Calculated properties

Q: What does r2SCAN+U+rVV10 give for albertiniite (FeSO₃·3H₂O)?
A: The net magnetic moment is 0.00 μB per atom.

Task: estimate the r2SCAN result for Au4InSb3 (Cmmm).
Answer: nearest neighbours (Au–In) 2.84 Å and nearest neighbours (Au–Sb) 2.84 Å

Q: What does HSE06 give for monoclinic Ca₂AlTiO₆ (C2/m)?
A: The calculated band gap is 0.00 eV.

Q: What does TM give for monoclinic InGa₃As₄ (Pm) (remark: doubtful: it includes the strain energy of another functional's geometry)?
A: The formation energy is -0.25 eV per atom.

Q: What does r2SCAN give for orthorhombic Na₂FeS₂ (Ibam)?
A: The energy above hull is 3 meV/atom, the cohesive energy is 3.60 eV/atom and the density is 2.71 g/cm³.

Task: estimate the PBEsol result for orthorhombic InGaBi₂ (Pmm2).
Answer: lowest optical phonon at the zone centre (negative if imaginary) 13.81 cm⁻¹

Q: What does r2SCAN give for Ti2W (I4/mmm)?
A: The states at Fermi level with spin-orbit coupling is 1.15 per eV per atom and the cohesive energy with spin-orbit coupling is 5.56 eV/atom.

Task: estimate the r2SCAN + SOC result for CB electrons in monoclinic CuAs₃O₈ (C2/m) (remark: The undoped crystal's own electrons and holes change the coefficient by 10 μV/K or more up to 10¹⁹ per cm³ at 300 K, up to 10²⁰ at 600 K and up to 10²⁰ at 900 K, and the second set's often at heavier doping and lower temperature too. Those values hang on the gap, and on giving electrons and holes the same relaxation time. r2SCAN usually makes a gap too narrow. HSE06 gives these bands a gap of 0.96 eV).
Answer: Seebeck coefficient at 300 K (doping 1e+18 per cm³) -181 μV/K, Seebeck coefficient at 300 K (doping 1e+19 per cm³) -194 μV/K, Seebeck coefficient at 300 K (doping 1e+20 per cm³) -136 μV/K and Seebeck coefficient at 300 K (doping 1e+21 per cm³) -21 μV/K

Q: What does r2SCAN give for tetragonal MgCo₄Zn₈ (I4/mmm)?
A: The plasma frequency is 4.97 eV, the rms Fermi velocity is 6.59 ×10⁵ m/s, the resistivity times mean free path is 14.9 ×10⁻¹⁶ Ω m², the lowest plasma frequency is 3.90 eV, the highest plasma frequency is 5.43 eV and the resistivity times mean free path along best axis is 12.6 ×10⁻¹⁶ Ω m².

Task: estimate the r2SCAN result for the (11-20) surface of PtNi2Si4 (R-3m) (5.5 Å film).
Answer: surface energy 1.67 J/m²

Q: What does r2SCAN+rVV10 give for La4SbTeS2 (Imma)?
A: The formation energy is -2.06 eV per atom.

Q: What does r2SCAN give for Ti2Ta3Mo4 (P-3m1)?
A: The bulk modulus is 201 GPa.

Task: estimate the derived from AMSET without the carriers' screening of phonons (r2SCAN's bands fitted to HSE06's, with spin-orbit coupling), and from the phonons' Boltzmann equation (r2SCAN) result for AlSiCN (P3m1).
Answer: peak figure of merit with holes at 600 K for the lattice scaled from 300 K 0.0056

Q: What does AM05 give for cubic zirconium nitride?
A: The density of states within about 0.2 eV of the Fermi level is 0.319 states/eV per atom and the mean Fermi velocity is 10.59 10⁵ m/s.

Task: estimate the HSE06 + SOC result for p-type conduction in monoclinic BaSF (C2/m).
Answer: highest power factor over relaxation time (300 K) 19 ×10¹⁰ W/(m K² s), highest power factor over relaxation time (600 K) 26 ×10¹⁰ W/(m K² s) and highest power factor over relaxation time (900 K) 27 ×10¹⁰ W/(m K² s)

Q: What does r2SCAN+rVV10 give for face-centered cubic Pt(100) on top of orthorhombic Y₃Ge₅(010), lattice match 3?
A: The work of separation is 3.99 J/m², the shortest distance across is 2.40 Å and the contact potential is 1.80 eV.

Q: What does r2SCAN+rVV10 shifted to the HSE06 gap give for monoclinic NH₄(HF)₇F (P2₁/c)?
A: The refractive index at 589 nm (nearly perpendicular to the ab plane) is 1.32, the refractive index at 589 nm (along b) is 1.34 and the refractive index at 589 nm (at 5° from a) is 1.34.

Q: What does r2SCAN+rVV10 give for Tl2CuHgCl5 (Cmc21)?
A: The field gradient Vzz (Cu) is 6.41 ×10²¹ V/m², the field gradient's asymmetry (Cu) is 0.22, the quadrupole coupling size (Cu) is 34.1 MHz and the highest NQR line (Cu) is 17.2 MHz.

Task: estimate the r2SCAN+U result for tetragonal LiMgNiScO₄ (P4/mmm).
Answer: net magnetic moment 0.00 μB per atom

Task: estimate the HSE06 result for the (011) surface of CaNi2O3(O2) (Pmmn) (ending in O over O (out of NiO) and Ca, from the bulk band edges).
Answer: surface electron affinity 4.78 eV

Q: What does r2SCAN give for tetragonal TiNiIrZn (I4̄m2)?
A: The states at Fermi level with spin-orbit coupling is 0.35 per eV per atom and the cohesive energy with spin-orbit coupling is 4.88 eV/atom.

Q: What does r2SCAN+rVV10 give for amorphous In58Sn42 oxide (remark: a learned potential made the glass; this method failed its lab check; its conductivities tend to be low)?
A: The Allen-Feldman thermal conductivity (100 K) is 0.436 W/(m K), the Allen-Feldman thermal conductivity (150 K) is 0.577 W/(m K), the Allen-Feldman thermal conductivity (200 K) is 0.676 W/(m K), the Allen-Feldman thermal conductivity (250 K) is 0.745 W/(m K), the Allen-Feldman thermal conductivity (400 K) is 0.851 W/(m K) and the Allen-Feldman thermal conductivity (500 K) is 0.882 W/(m K).

Q: What does HSE06 give for tetragonal SrAgSi₃ (I4mm) (+2.4% (110) biaxial strain)?
A: The calculated band gap is 0.00 eV.

Q: What does r2SCAN+U give for trigonal K₂Np(PO₄)₂ (P3̄)?
A: The nearest neighbours (P–O) is 1.51 Å, the nearest neighbours (Np–O) is 2.25 Å and the nearest neighbours (K–O) is 2.62 Å.